First-principles data

Task: estimate the DFT (r2SCAN) result for Sc5O7 (C2/m).
Answer: computed bandgap 0.00 eV

Q: What does DFT (r2SCAN) give for Cs2KPb3Po(CO3)2F3 (P3m1)?
A: The computed bandgap is 1.45 eV.

Task: estimate the hybrid DFT (HSE06) result for Ba3As2P4N8O6 (P-1).
Answer: computed bandgap 5.35 eV

Q: What does DFT (PBEsol) give for PbCd4Te5 (R3m)?
A: The computed bandgap is 0.87 eV.

Task: estimate the hybrid DFT (HSE06) result for ZrTaNbSb (I4/mmm).
Answer: computed bandgap 0.00 eV

Task: estimate the hybrid DFT (HSE06) result for Sr2MnAlS5 (P1).
Answer: computed bandgap 1.31 eV

Q: What does hybrid DFT (HSE06) give for GdTaO4 (P2/c) (+4.5% shear strain between [010] and [100])?
A: The computed bandgap is 5.73 eV.

Q: What does hybrid DFT (HSE06) give for a statistically disordered mixed crystal of Zr0.1Ti0.9S3 (P21/m)?
A: The computed bandgap is 1.17 eV.

Task: estimate the DFT (PBEsol) result for Al6As5Sb (P3m1) (-1.5% (0001) biaxial strain).
Answer: computed bandgap 0.24 eV

Q: What does hybrid DFT (HSE06) give for SrMn(SeO4)2 (R-3)?
A: The computed bandgap is 3.92 eV.

Task: estimate the hybrid DFT (HSE06) result for Bi2(O2)F6 (P21/c).
Answer: computed bandgap 4.24 eV

Q: What does DFT (r2SCAN) give for ZrGa2Al6 (C2/m)?
A: The computed bandgap is 0.00 eV.